r²SCAN+U run on CrSbO4 [Cmmm] finished: magnetic moment per formula unit = 0.00 μB
r²SCAN+U+rVV10 run on rhombohedral Rb₃Mn₂I₈ [R3̄m] finished: net moment per formula unit = 9.00 μB